First-principles data

## PbU₃O₈ in P-1, triclinic
r2SCAN+U results
effective density of valence states at 300 K: 2e+20 per cm³
distance to the next valence band of its spin: 0.18 eV
distance to the valence top of the other spin: 1.47 eV